{"formula": "LiGaSi", "sg": "F-43m, no. 216", "xc": "strained cells' levels (r²SCAN, without spin-orbit coupling)", "CBM deformation potential E_def [eV]": 3.6}
{"formula": "LiInSb4", "sg": "Pnma, no. 62", "case": "temperature: 600, bands: hse06, carriers: electrons, doping: 19", "xc": "strained cells' levels (r²SCAN, without spin-orbit coupling)", "CBM deformation potential E_def [eV]": 3.4}